Computed values

| formula | space group | method | result |
|---|---|---|---|
| KMg3AsTe2 | P63/mmc | r²SCAN | conventional cell volume 428.7 Å³; number of formula units Z 2 |
| intermetallic Ni3Zn | Pm-3m | OFR2 | cell volume (Z = 1) 43.67 Å³ |
| Ag4MnSO3 | P-3m1 | r²SCAN+rVV10 | cell volume 311.2 Å³; number of formula units Z 2 |
| rubidium chromium selenide RbCrSe2 | R3m | PET-OMat-S (machine-learned potential) | unit-cell volume (hexagonal axes, 12 atoms) 304.1 Å³ |
| niobium zirconium aluminum nitride NbZr2Al3N6 | P3m1 | r²SCAN | conventional cell volume (Z = 1) 120.6 Å³; volume per atom 10.05 Å³ |
| indium aluminum phosphide InAl3P4 | P-4m2 | r²SCAN | cell volume V 173.4 Å³; number of formula units Z 1 |
| magnesium manganese vanadium oxide MgMn2V4O12 | C2 | r²SCAN+U | volume of the unit cell (38 atoms) 498.9 Å³ |
| Cd3Mg3Se2Te4 | Cm | r²SCAN | conventional cell volume 771.8 Å³; number of atoms in the cell 24 |
| SrLa7 | Immm | GGA-PBEsol | unit cell volume (16 atoms) 578.1 Å³; volume per atom 36.13 Å³ |
| GeH2 | P212121 | LDA | unit cell volume 135.2 Å³; number of atoms in the cell 12; volume per atom 11.27 Å³ |
| zinc blende cadmium(II) telluride | F-43m | AFQMC | unit cell volume 275.0 Å³; number of atoms in the cell 8; volume per atom 34.38 Å³ |
| TaMoGe2Si2 | Amm2 | MACE-MPA-0 (machine-learned potential) | cell volume V (12 atoms) 177.7 Å³ |
| gallium aluminum arsenide GaAl6As7 | R3m | PET-OMat-S (machine-learned potential) | cell volume (hexagonal axes) 990.5 Å³; number of atoms in the cell 42 |
| Al4(P2S6)3 | C2 | r²SCAN+rVV10 | conventional cell volume (56 atoms) 1144 Å³ |
| palladium lead fluoride PdPbF6 | R-3m | HSE | cell volume (hexagonal axes) 329.6 Å³; number of formula units Z 3 |
| B2 ZnMn | Pm-3m | SCAN+rVV10 | unit cell volume 27.91 Å³; number of atoms in the cell 2 |